## monoclinic B2 Na2 O10 Te1 Yb2 (P2<sub>1</sub>/c)
DFT-r2SCAN results
largest spin moment within a sphere: 0.94 μB
best other order less best altermagnet: -1.0 meV per magnetic atom

## orthorhombic Bi2 Mn1 O8 Rh1 (Cmmm)
DFT-r2SCAN results
largest spin moment within a sphere: 2.72 μB

## tetragonal B2 Cr2 Fe1 (P4/mbm)
DFT-r2SCAN results
largest spin moment within a sphere: 2.40 μB

## orthorhombic Mn1 O5 Sr2 Y1 (Cmc2<sub>1</sub>)
r2SCAN+U results
largest spin moment within a sphere: 3.26 μB
best other order less best altermagnet: -24 meV per magnetic atom

## Ca2MnNi4As3 (P-4m2)
DFT-r2SCAN results
largest spin moment within a sphere: 3.71 μB

## orthorhombic Ba1 Ca1 Fe1 Se3 (Cmcm)
r2SCAN+rVV10 results
largest spin moment within a sphere: 3.28 μB

## hexagonal Hf1 Mn6 Si6 (P6/mmm)
DFT-r2SCAN results
largest spin moment within a sphere: 2.19 μB

## FeRh4Al3 (P4/mmm)
DFT-r2SCAN results
largest spin moment within a sphere: 3.42 μB

## monoclinic F1 Na1 Ni1 O4 S1 (C2/c)
r2SCAN+U results
largest spin moment within a sphere: 1.72 μB
best other order less best altermagnet: -1.6 meV per magnetic atom

## tetragonal Au1 Fe1 Hf2 (P4/mmm)
DFT-r2SCAN results
largest spin moment within a sphere: 1.88 μB

## tetragonal Ti2 V1 Zn1 (P4/mmm)
DFT-r2SCAN results
largest spin moment within a sphere: 1.97 μB

## LiY2IrO6 (P21/c)
DFT-r2SCAN results
largest spin moment within a sphere: 0.80 μB
best other order less best altermagnet: -18 meV per magnetic atom

## monoclinic Cu3 Nb2 O12 Ti2 (C2/m)
r2SCAN+U results
largest spin moment within a sphere: 0.69 μB

## monoclinic Ag1 Mn1 O8 Se2 (C2/m)
DFT-r2SCAN results
largest spin moment within a sphere: 3.26 μB

## tetragonal Bi1 Co1 Pt5 (P4/mmm)
DFT-r2SCAN results
largest spin moment within a sphere: 2.35 μB

## Mn3Sb5O9I3 (P-1)
r2SCAN+U+rVV10 results
largest spin moment within a sphere: 4.15 μB

## GdAg2 (I4/mmm)
DFT-r2SCAN results
largest spin moment within a sphere: 7.14 μB

## hexagonal La1 Sn3 V1 (P6<sub>3</sub>/mmc)
DFT-r2SCAN results
largest spin moment within a sphere: 2.01 μB
mean spin splitting in the top 1 eV of filled states: 0.053 eV
mean spin splitting in the bottom 1 eV of empty states: 0.050 eV
largest spin polarisation of a current: 0.0 %
best other order less best altermagnet: 74 meV per magnetic atom

## monoclinic Ca2 In1 O6 Ru1 (C2/m)
DFT-r2SCAN results
largest spin moment within a sphere: 1.59 μB

## orthorhombic Mn3 Ru1 (Immm)
DFT-r2SCAN results
largest spin moment within a sphere: 3.68 μB

## Mn3OF5 (Cmmm)
r2SCAN+U results
largest spin moment within a sphere: 4.25 μB

## MnAu2F8 (P-1)
r2SCAN+U+rVV10 results
largest spin moment within a sphere: 3.16 μB

## trigonal Br2 Cl6 Ga2 V1 (P-3)
r2SCAN+U+rVV10 results
largest spin moment within a sphere: 2.49 μB

## rhombohedral Fe1 Mg1 O12 P3 Ti1 (R3c)
r2SCAN+U results
largest spin moment within a sphere: 4.00 μB
mean spin splitting in the top 1 eV of filled states: 0.006 eV
mean spin splitting in the bottom 1 eV of empty states: 0.003 eV
best other order less best altermagnet: 5.7 meV per magnetic atom

## Rb2FeI4 (P21)
r2SCAN+U+rVV10 results
largest spin moment within a sphere: 3.58 μB
mean spin splitting in the top 1 eV of filled states: 0.010 eV
mean spin splitting in the bottom 1 eV of empty states: 0.004 eV
best other order less best altermagnet: -0.1 meV per magnetic atom

## monoclinic Ca1 Fe1 I1 O2 (C2/m)
r2SCAN+U results
largest spin moment within a sphere: 3.81 μB

## PuGe2 (I41/amd)
DFT-r2SCAN results
largest spin moment within a sphere: 5.08 μB

## monoclinic Bi2 Pu1 Rb3 S6 (C2/m)
r2SCAN+rVV10 results
largest spin moment within a sphere: 4.75 μB

## tetragonal Fe1 Ni1 Ti6 (I4/mmm)
DFT-r2SCAN results
largest spin moment within a sphere: 1.21 μB

## tetragonal As1 Mn1 O8 Y2 (I-4m2)
r2SCAN+U results
largest spin moment within a sphere: 1.53 μB

## monoclinic Br5 K1 Mn1 Zn1 (C2/c)
r2SCAN+U+rVV10 results
largest spin moment within a sphere: 4.50 μB
best other order less best altermagnet: -0.5 meV per magnetic atom

## Co6AuP4 (P-6m2)
DFT-r2SCAN results
largest spin moment within a sphere: 0.55 μB